Ca₂Pd₅Au₅ intermetallic (space group Pmmm)
functional: r2SCAN
total DOS at the Fermi energy calculated with SOC: 0.36 per eV per atom

LiHfAl₆ intermetallic (space group P4/mmm)
functional: r2SCAN
total DOS at the Fermi energy calculated with SOC: 0.33 per eV per atom
atomisation energy per atom including spin-orbit effects: 3.90 eV atom⁻¹